Task: estimate the DFT-r2SCAN result for BeGa2GeN4 (Pmn2_1).
Answer: shear elastic modulus 131 GPa and E-modulus 322 GPa

Q: What does r2SCAN+rVV10 give for Na4NpO5 (I4/m)?
A: The shear elastic modulus is 44 GPa and the E-modulus is 106 GPa.